DFT results

crystal  space group  theory  result
Cr2MoN4V  P3m1  r²SCAN  volume of the unit cell (8 atoms) 69.44 Å³; volume per atom 8.680 Å³
BiCl6In2Li  P21/c  r2SCAN+rVV10  volume of the unit cell (Z = 2) 535.8 Å³
U2W  P6/mmm  GGA-PBE  volume of the unit cell 56.04 Å³; number of formula units Z 1
Pd2MnSn  Fm-3m  SCAN  volume of the unit cell (16 atoms) 258.2 Å³
La2N2Zn  I4/mmm  optB86b-vdW  volume of the unit cell 178.8 Å³; number of atoms in the cell 10
ordered In0.8Al0.2P0.4As0.6  I-4m2  PET-MAD-S 1.6 (machine-learned potential)  volume of the unit cell (20 atoms) 523.1 Å³
WCr2B3  Amm2  SevenNet-0 (machine-learned potential)  volume of the unit cell 220.1 Å³; number of atoms in the cell 24; volume per atom 9.169 Å³
NdTb3Zn2  P4/mmm  r²SCAN  volume of the unit cell 158.0 Å³; number of atoms in the cell 6